First-principles data

C1b MnRhSb | GGA-PBEsol | cell volume (12 atoms) 216.6 Å³
orthorhombic Na2AuAs (Cmcm, #63) | r²SCAN | cell volume (16 atoms) 358.9 Å³
Co4Ni5Pt (Amm2) | EAM (force field) | cell volume 224.6 Å³ | number of formula units Z 2
trigonal BaSrCaO3 (P3m1, #156) | r2SCAN+rVV10 | cell volume 102.3 Å³ | number of formula units Z 1
Ag2In (P63/mmc) | PET-MAD-S 1.6 (machine-learned potential) | cell volume 115.4 Å³ | number of atoms in the cell 6 | volume per atom 19.23 Å³
monoclinic Cd3Zn3S2Te4 (Cm, #8) | Stillinger-Weber (force field) | cell volume (24 atoms) 669.0 Å³
NaBi (P4/mmm) | GGA-PBE | cell volume (Z = 1) 58.56 Å³ | volume per atom 29.28 Å³
hexagonal LiNi6P4 (P-6m2, #187) | GGA-PBE | cell volume (11 atoms) 130.5 Å³